First-principles data

crystal & space group & system & theory & density of states within about 0.2 eV of the Fermi level [states/eV per atom] \\
\hline
Nb$_{2}$Hf$_{2}$GeSi & P4mm, No. 99 & on the lattice of Nb2Ti2GeSi & optB86b-vdW & 0.564 \\